First-principles data

compound  space group  theory  remark  result
Sc<sub>3</sub>NiRu<sub>2</sub>  #65  r2SCAN  -  elastic stiffness constant C<sub>44</sub> 52.7 GPa; elastic stiffness constant C<sub>55</sub> 54.3 GPa; elastic stiffness constant C<sub>66</sub> 79.0 GPa
Ta<sub>3</sub>Hg<sub>2</sub>C<sub>2</sub>  #166  r2SCAN  -  magnetic moment per atom 0.00 μB per atom
BaInAlF6  P3m1  r2SCAN  signs depend on the cell's orientation  piezoelectric coefficient e15 -0.08 C/m²; piezoelectric coefficient e22 -0.99 C/m²; piezoelectric coefficient e31 0.75 C/m²; piezoelectric coefficient e33 1.45 C/m²
NaCaReO<sub>5</sub>  #129  HSE06  -  theoretical min. direct gap 3.23 eV
YRu<sub>4</sub>Si<sub>2</sub>  #136  r2SCAN  -  elastic stiffness constant C<sub>11</sub> 264 GPa; elastic stiffness constant C<sub>12</sub> 219 GPa; elastic stiffness constant C<sub>13</sub> 159 GPa; elastic stiffness constant C<sub>33</sub> 347 GPa; elastic stiffness constant C<sub>44</sub> 99.8 GPa; elastic stiffness constant C<sub>66</sub> 90.5 GPa
RbGeIO<sub>6</sub>  #149  r2SCAN  signs depend on the cell's orientation  piezoelectric coefficient e14 -0.02 C/m²; piezoelectric coefficient e22 -0.01 C/m²
ScMoO4Cl  C2/m  r2SCAN  -  electron effective mass along the b axis 1.0 m_e; m<sub>e</sub>* at 2° from a 1.2 m_e; electron m* at 2° relative to the a–b plane normal 22 m_e
CdAsSe<sub>2</sub>Cl  #12  r2SCAN+rVV10 shifted to the HSE06 gap  -  principal index of refraction at λ = 589 nm with vibration direction 34° from c 2.77; refractive index at 589 nm in a direction 31° from the a axis 3.89; refractive index n<sub>b</sub> at 589 nm 4.24
SrPt<sub>4</sub>Sn<sub>12</sub>  #204  r2SCAN  -  mean atomic volume 25.1 Å³/atom
Sn<sub>4</sub>SiTe<sub>6</sub>  #9  r2SCAN+rVV10  -  NN Si–Te separation 2.47 angstrom; NN Sn–Te separation 2.88 angstrom
Ca<sub>3</sub>CoN<sub>3</sub>  #63  r2SCAN  -  elastic stiffness constant C<sub>44</sub> 50.9 GPa; elastic stiffness constant C<sub>55</sub> 30.5 GPa; elastic stiffness constant C<sub>66</sub> 40.8 GPa
Sc<sub>2</sub>InPuO<sub>8</sub>  #65  r2SCAN+U  -  magnetic moment per atom 0.00 μB per atom